Calculated properties

Within rev-vdW-DF2, NaPb [P4/mmm] is found to have a cell volume V of 58.69 Å³ and a number of formula units Z of 1.
Within r²SCAN, KO3Cl phase II [R3m] is found to have a unit-cell volume (hexagonal axes, 15 atoms) of 238.7 Å³.
Within r²SCAN, K2ZnO2 (potassium zinc oxide) [I4/mmm] is found to have a unit-cell volume of 199.8 Å³, a number of formula units Z of 2 and a volume per atom of 19.98 Å³.
Within PET-OMat-S (machine-learned potential), zincblende ZnS is found to have a cell volume V of 161.6 Å³ and a number of formula units Z of 4.
Within HSE, Ga3BP4 [Pmm2] is found to have a cell volume V of 142.7 Å³ and a number of atoms in the cell of 8.
intermetallic CoAg2Al [R-3m] was studied in EAM (force field), where its cell volume V (hexagonal axes) equals 185.4 Å³ and its number of atoms in the cell equals 12.
intermetallic HfNbSn [I4/mmm] was studied in r2SCAN+SOC, where its conventional cell volume (12 atoms) equals 250.3 Å³.
Hf2N2S [P-3m1] was studied in vdW-DF-cx, where its volume of the unit cell equals 70.41 Å³ and its number of atoms in the cell equals 5.